DFT results

Compound; Symmetry; Case; Theory; Average lattice thermal conductivity at room temperature (r2SCAN+rVV10) [W/m-K]
rhombohedral potassium zinc arsenide (K₄ZnAs₂); R3̄m; temperature: 300; Boltzmann equation in r²SCAN+rVV10; 1.34